Sr5P8 in C2/m, O on P's site, site 4i at 0.29 0 0.74 | r²SCAN+rVV10 with HSE06 band edges | E_ZPL (electron capture, initial charge 0) 1.13 eV | relaxation energy for electron capture in charge state 0 0.44 eV | avg. phonon energy (e⁻ capture at q = 0) 36 meV | lower bound on the HR factor for electron capture at charge 0 12.2 | classical barrier height E_b for radiationless electron capture at defect charge 0 0.28 eV | peak photon energy emitted if electron capture by the 0 charge state is radiative 0.69 eV
αII-VO(PO4), T/K = 600 | r²SCAN+rVV10 | median phonon mean free path for heat conduction 4.5 nm | median v_g (heat carriers) 3.1 km/s | median lifetime of heat-carrying phonons 1.4 ps
hexagonal DyRu3B2 (dysprosium ruthenium boride) in P6/mmm | DFT (r2SCAN) | modulus of rigidity 112 GPa | elastic modulus (E) 291 GPa | Poisson's ratio ν 0.30 | density 10.4 g/cm³ | bulk modulus (K) 239 GPa | universal anisotropy index A^U 0.12
orthorhombic La-Ni-In compound LaNi6In6 in Immm | DFT (r2SCAN) | La 5d electron count per atom (filled states) 2.6 | DOS-weighted average of E − E_F over occupied La 5d states -2.71 eV | La 4f electron count per atom (filled states) 0.2 | DOS-weighted average of E − E_F over occupied La 4f states -1.70 eV | Ni 3d electron count per atom (filled states) 8.9 | DOS-weighted average of E − E_F over occupied Ni 3d states -1.67 eV
Cd4S3Se in I4/mmm, +2% uniaxial strain along [100] | DFT-PBEsol | mean atomic volume 21 A^3/atom
hexagonal Mn-Ni compound Mn3Ni (10-10) in P63/mmc, outermost layer 2 Mn, subsurface MnNi | DFT (r2SCAN) | Δz of surface Mn (positive away from the slab center) -0.05 Å
triclinic GdLu6AlMo12O48 in P1 | DFT (r2SCAN) | calculated band gap 4.2 eV
rhombohedral Ag-Cu compound Ag2Cu5 in R-3m | MACE-MPA-0 (machine-learned potential) | ΔH_f 0.1 eV per atom
orthorhombic CoPt6Ge (cobalt platinum germanide) in Fmmm | DFT (r2SCAN) | magnitude of the Ge quadrupole coupling constant 16.5 MHz | highest NQR transition frequency for Ge 2.56 MHz
orthorhombic La-Au-Ga compound La2Au3Ga5 in Ibam | DFT (r2SCAN) | ΔH_f -0.8 eV per atom
orthorhombic BaRhPuS3 (barium rhodium plutonium sulfide) in Cmcm | DFT (r2SCAN) | density of states at the Fermi level 0.26 per eV per atom
CuAg3Mo2Te8 in F222, +1% biaxial strain in the (010) plane | hybrid DFT (HSE06) | calculated direct band gap 0.683 eV
orthorhombic SrO2 (strontium oxide) in Immm, pressurized to 5 GPa | HSE06+BSE | binding energy of the first direct exciton 1.922 eV
BaYAgS3 in Cmcm | DFT (r2SCAN) | Fröhlich coupling constant α for electrons 2.03 | electron polaron stabilization energy 63 meV | electron polaron effective mass 1.1 mₑ | Fröhlich electron-phonon coupling parameter for holes 2.08 | polaronic binding energy of a hole 65 meV | polaron effective mass m_p* (holes) 1.1 mₑ
SrMg2PAs in I4mm | DFT-PBEsol | lowest zone-centre optic mode frequency (negative when imaginary) 56.03 cm-1
monoclinic V-Ag-Ga compound VAgGa in P21/m | DFT (r2SCAN) | V 3d electron count per atom (filled states) 3.9 | DOS-weighted average of E − E_F over occupied V 3d states -1.41 eV | Ag 4d electron count per atom (filled states) 9.8 | DOS-weighted average of E − E_F over occupied Ag 4d states -5.24 eV | Ga 4s electron count per atom (filled states) 1.2 | DOS-weighted average of E − E_F over occupied Ga 4s states -6.87 eV